CoGe2 (Fm-3m) by DFT (r2SCAN) -> 400–700 nm absorption cross section per volume of a sphere in water in the small-particle limit 16 μm²/μm³, 700–1350 nm absorption cross section per volume of a sphere in water in the small-particle limit 7.6 μm²/μm³
tetragonal Ti2NiB2 (P4/mbm, #127) by DFT (r2SCAN) -> 400–700 nm absorption cross section per volume of a sphere in water in the small-particle limit 11 μm²/μm³, 700–1350 nm absorption cross section per volume of a sphere in water in the small-particle limit 5.2 μm²/μm³
orthorhombic ScTiPd4 (Cmcm, #63) by DFT (r2SCAN) -> 400–700 nm absorption cross section per volume of a sphere in water in the small-particle limit 11 μm²/μm³, 700–1350 nm absorption cross section per volume of a sphere in water in the small-particle limit 4.8 μm²/μm³
tetragonal Th3AlC3 (P4/mmm, #123) by DFT (r2SCAN) -> 400–700 nm absorption cross section per volume of a sphere in water in the small-particle limit 18 μm²/μm³, 700–1350 nm absorption cross section per volume of a sphere in water in the small-particle limit 6.5 μm²/μm³
orthorhombic LaPt2Cu3 (Cmmm, #65) by DFT (r2SCAN) -> 400–700 nm absorption cross section per volume of a sphere in water in the small-particle limit 16 μm²/μm³, 700–1350 nm absorption cross section per volume of a sphere in water in the small-particle limit 4.3 μm²/μm³
Mn2FeF8 (I-42m) by r2SCAN+U -> 400–700 nm absorption cross section per volume of a sphere in water in the small-particle limit 8.3 μm²/μm³, 700–1350 nm absorption cross section per volume of a sphere in water in the small-particle limit 7.5 μm²/μm³
Ca2Pd4Ge3Sb (P-4m2) by DFT (r2SCAN) -> 400–700 nm absorption cross section per volume of a sphere in water in the small-particle limit 34 μm²/μm³, 700–1350 nm absorption cross section per volume of a sphere in water in the small-particle limit 4.1 μm²/μm³
tetragonal MgNi7As2 (I4/mmm, #139) by DFT (r2SCAN) -> 400–700 nm absorption cross section per volume of a sphere in water in the small-particle limit 20 μm²/μm³, 700–1350 nm absorption cross section per volume of a sphere in water in the small-particle limit 4.4 μm²/μm³
tetragonal CaGa3Al4 (P4/mmm, #123) by DFT (r2SCAN) -> 400–700 nm absorption cross section per volume of a sphere in water in the small-particle limit 7.6 μm²/μm³, 700–1350 nm absorption cross section per volume of a sphere in water in the small-particle limit 2.7 μm²/μm³
triclinic Pd2CuZn8 (P-1, #2) by DFT (r2SCAN) -> 400–700 nm absorption cross section per volume of a sphere in water in the small-particle limit 18 μm²/μm³, 700–1350 nm absorption cross section per volume of a sphere in water in the small-particle limit 2.8 μm²/μm³
orthorhombic MgAg (Pnma, #62) by DFT (r2SCAN) -> 400–700 nm absorption cross section per volume of a sphere in water in the small-particle limit 16 μm²/μm³, 700–1350 nm absorption cross section per volume of a sphere in water in the small-particle limit 1.8 μm²/μm³
orthorhombic Ni2InSn (Pmm2, #25) by DFT (r2SCAN) -> 400–700 nm absorption cross section per volume of a sphere in water in the small-particle limit 20 μm²/μm³, 700–1350 nm absorption cross section per volume of a sphere in water in the small-particle limit 4.1 μm²/μm³
CaScPt2Zn (I-4m2) by DFT (r2SCAN) -> 400–700 nm absorption cross section per volume of a sphere in water in the small-particle limit 19 μm²/μm³, 700–1350 nm absorption cross section per volume of a sphere in water in the small-particle limit 8.5 μm²/μm³
tetragonal CaScZn2 (P4/mmm, #123) by DFT (r2SCAN) -> 400–700 nm absorption cross section per volume of a sphere in water in the small-particle limit 21 μm²/μm³, 700–1350 nm absorption cross section per volume of a sphere in water in the small-particle limit 7.6 μm²/μm³
trigonal SrScAu2Ga2 (P-3m1, #164) by DFT (r2SCAN) -> 400–700 nm absorption cross section per volume of a sphere in water in the small-particle limit 16 μm²/μm³, 700–1350 nm absorption cross section per volume of a sphere in water in the small-particle limit 5.8 μm²/μm³
tetragonal CaPt4Zn8 (I4/mmm, #139) by DFT (r2SCAN) -> 400–700 nm absorption cross section per volume of a sphere in water in the small-particle limit 28 μm²/μm³, 700–1350 nm absorption cross section per volume of a sphere in water in the small-particle limit 4.0 μm²/μm³
monoclinic La5Pd5Zn2 (C2/m, #12) by DFT (r2SCAN) -> 400–700 nm absorption cross section per volume of a sphere in water in the small-particle limit 21 μm²/μm³, 700–1350 nm absorption cross section per volume of a sphere in water in the small-particle limit 6.0 μm²/μm³
tetragonal ZrRu3Ga2 (P4/mmm, #123) by DFT (r2SCAN) -> 400–700 nm absorption cross section per volume of a sphere in water in the small-particle limit 9.8 μm²/μm³, 700–1350 nm absorption cross section per volume of a sphere in water in the small-particle limit 8.5 μm²/μm³
tetragonal HfRu4Zn2Ge (P4/mmm, #123) by DFT (r2SCAN) -> 400–700 nm absorption cross section per volume of a sphere in water in the small-particle limit 14 μm²/μm³, 700–1350 nm absorption cross section per volume of a sphere in water in the small-particle limit 7.3 μm²/μm³
tetragonal Zr3Mn2Pd (P4/mmm, #123) by DFT (r2SCAN) -> 400–700 nm absorption cross section per volume of a sphere in water in the small-particle limit 19 μm²/μm³, 700–1350 nm absorption cross section per volume of a sphere in water in the small-particle limit 5.9 μm²/μm³
hexagonal Lu2Ni12P7 (P-6, #174) by DFT (r2SCAN) -> 400–700 nm absorption cross section per volume of a sphere in water in the small-particle limit 18 μm²/μm³, 700–1350 nm absorption cross section per volume of a sphere in water in the small-particle limit 6.3 μm²/μm³
Sr2Pt3AlSi4 (P-4m2) by DFT (r2SCAN) -> 400–700 nm absorption cross section per volume of a sphere in water in the small-particle limit 24 μm²/μm³, 700–1350 nm absorption cross section per volume of a sphere in water in the small-particle limit 6.4 μm²/μm³
orthorhombic Sc5ZrRu6 (Immm, #71) by DFT (r2SCAN) -> 400–700 nm absorption cross section per volume of a sphere in water in the small-particle limit 13 μm²/μm³, 700–1350 nm absorption cross section per volume of a sphere in water in the small-particle limit 10 μm²/μm³
tetragonal CaNi9Si2 (I41/amd, #141) by DFT (r2SCAN) -> 400–700 nm absorption cross section per volume of a sphere in water in the small-particle limit 16 μm²/μm³, 700–1350 nm absorption cross section per volume of a sphere in water in the small-particle limit 4.1 μm²/μm³